{"compound": "Ba3NiIr2O9", "space_group": "P63/mmc", "system": "(10-11) surface, ending in Ba2O6 over Ir", "method": "r²SCAN", "WF [eV]": 4.09}
{"compound": "Sc3Se", "space_group": "Pnma", "system": "(031) surface", "method": "r²SCAN", "WF [eV]": 3.45}
{"compound": "orthorhombic La5Ge4", "space_group": "Pnma", "system": "(0 1 0) surface", "method": "r²SCAN", "WF [eV]": 3.94}
{"compound": "tetragonal LaPd4Ge2", "space_group": "P4_2/mnm", "system": "(0 0 1) surface, 7.9 Å thick film", "method": "WC", "WF [eV]": 3.78}
{"compound": "tetragonal TiGeSb", "space_group": "P4/nmm", "system": "(1 0 0) surface, a half-occupied layer of TiGeSb termination above TiGeSb", "method": "r²SCAN", "WF [eV]": 4.48}
{"compound": "Ca4PtAu", "space_group": "P4/mmm", "system": "(101) surface, 16.2 Å film", "method": "HISS", "WF [eV]": 2.73}
{"compound": "orthorhombic HfTi2Si6", "space_group": "Cmcm", "system": "(1 3 0) surface", "method": "r²SCAN", "WF [eV]": 4.35}
{"compound": "orthorhombic Ca2Pd2Si", "space_group": "Fdd2", "system": "(0 1 0) surface, a half-occupied layer of Ca termination above 2 Pd", "method": "r²SCAN", "WF [eV]": 3.12}
{"compound": "tetragonal Sr2PdZn3Ga4", "space_group": "P-4m2", "system": "(1 1 2) surface, ZnGa termination above Sr2PdZnGa2", "method": "r²SCAN", "WF [eV]": 3.45}
{"compound": "tetragonal Nb3Se2", "space_group": "I4/mmm", "system": "(0 0 1) surface", "method": "rev-vdW-DF2", "WF [eV]": 4.18}
{"compound": "tetragonal TaMo2", "space_group": "I4/mmm", "system": "(1 0 2) surface", "method": "r2SCAN+rVV10", "WF [eV]": 4.41}
{"compound": "rhombohedral Ca3BiO6", "space_group": "R-3", "system": "(10-11) surface, a half-occupied layer of Bi termination above CaO2", "method": "r²SCAN", "WF [eV]": 4.64}